Simulation summary

HSE06 gives Co1 Y1 (No. 63) (-1% uniaxial strain along [100]) a calculated bandgap of 0.0 eV.

r²SCAN gives Rh1 Sn1 (No. 194) a calculated bandgap of 0.0 eV.

HSE06 predicts that ordered Ge0.25Si0.75 (No. 164) has a calculated bandgap of 0.6 eV.

LC-ωPBE predicts that As3 Ga6 P2 Sb1 (No. 8) (+3% uniaxial strain along [001]) has a calculated bandgap of 4.9 eV.

HSE06 predicts that CsBiO2 (C2/c) has a calculated bandgap of 3.4 eV.

r²SCAN gives Br6 Ge1 Rb1 Sb1 (No. 149) (+2% uniaxial strain along [0001], other dimensions held) a calculated bandgap of 2.9 eV.

HSE06 predicts that Li1 Sc1 Se1 Te1 (No. 156) has a calculated bandgap of 1.8 eV.

HISS gives Mg3 Sn1 Zn2 (No. 123) a calculated bandgap of 0.0 eV.

HSE06 predicts that Al2 O12 Se4 Zn1 (No. 7) has a calculated bandgap of 5.4 eV.

r²SCAN predicts that B1 Ca1 Cu2 S4 (No. 121) has a calculated bandgap of 0.0 eV.

In experiments on Ge1 S2 (amorphous) at ambient pressure, the optical gap is 3.07 eV. rSCAN predicts that Ge1 S2 (No. 122) (at 2 GPa) has a calculated bandgap of 2.7 eV.

r²SCAN gives Hf1 N2 Y1 (No. 166) a calculated bandgap of 0.0 eV.

r²SCAN predicts that Cr1 Ru6 V5 (No. 65) has a calculated bandgap of 0.0 eV.

r²SCAN gives Pt4 Sn1 Sr1 (No. 216) a calculated bandgap of 0.0 eV.

r²SCAN predicts that the (001) surface of La5Pt2 (C2/c) (7.2 Å film) has a calculated bandgap of 0.0 eV.

HSE06 gives C1 Co1 Cr1 Fe1 Y1 (No. 47) (-4.5% biaxial strain in the (001) plane, other dimensions held) a calculated bandgap of 0.0 eV.